BiPaS4 [P2/m]; r2SCAN+rVV10; ionization potential of the 2D sheet 6.84 eV; electron affinity of an isolated layer 5.01 eV; overall nucleus-to-nucleus thickness of the 2D sheet 2.88 Å; layer strain upon isolation from the bulk 0.0 %; bulk layer spacing d 5.82 Å; minimum interatomic separation between neighbouring layers 3.65 Å